hexagonal N3Ta2W (space group P-6, no. 174), on the lattice of Ta2NbN3 by r2SCAN -> density of states N(E) averaged over approximately E_F ± 0.2 eV 0.368 states/eV per atom, ħω_p (directional average) 4.213 eV, ω_p (basal plane) 4.403 eV, c-axis Drude plasma frequency 3.806 eV, mean ρ_0 × λ over crystal directions 13.82 10⁻¹⁶ Ω m², ρ_0λ within the basal plane 12.32 10⁻¹⁶ Ω m²
orthorhombic MoO9W2 (space group Cmmm, no. 65) by PET-OMAD-S (machine-learned potential) -> Hill-averaged shear modulus G_H 108.0 GPa, VRH-averaged elastic modulus E 268.2 GPa, VRH Poisson's ratio 0.241, longitudinal sound speed in the polycrystalline material 7.522 km/s, isotropic aggregate V_S 4.391 km/s, θ_D from the mean sound velocity 587.8 K
hexagonal BCaLaO4 (space group P-6m2, no. 187) by r2SCAN -> average volume per atom 15 A^3/atom
cubic BaH3Ni (space group Pm-3m, no. 221) by r2SCAN -> magnetic moment per atom 0.0 μB per atom